DFT results

When Pd4Cu3Al in I4/mmm, no. 139 is calculated with DFT (r2SCAN), the interband part of Im ε(ω) at a photon energy of 3 eV is 9.9 and the interband part of Im ε(ω) at a photon energy of 5 eV is 5.2.

We ran r²SCAN+rVV10 on TiSeS in P21/m and found that its interband part of Im ε(ω) at a photon energy of 0.5 eV is 6.8, its interband part of Im ε(ω) at a photon energy of 0.75 eV is 10, its interband part of Im ε(ω) at a photon energy of 1 eV is 11, its interband part of Im ε(ω) at a photon energy of 1.25 eV is 13, its interband part of Im ε(ω) at a photon energy of 1.5 eV is 21 and its interband part of Im ε(ω) at a photon energy of 2 eV is 13.

When Mg3Rh3Sn in R-3m is calculated with DFT (r2SCAN), the interband part of Im ε(ω) at a photon energy of 3 eV is 7.6 and the interband part of Im ε(ω) at a photon energy of 5 eV is 6.7.

We ran r²SCAN+rVV10 on KLa4Te5 in Immm, no. 71 and found that its interband part of Im ε(ω) at a photon energy of 0.5 eV is 6.3, its interband part of Im ε(ω) at a photon energy of 0.75 eV is 22, its interband part of Im ε(ω) at a photon energy of 1 eV is 6.3, its interband part of Im ε(ω) at a photon energy of 1.25 eV is 3.2, its interband part of Im ε(ω) at a photon energy of 1.5 eV is 2.3 and its interband part of Im ε(ω) at a photon energy of 2 eV is 3.0.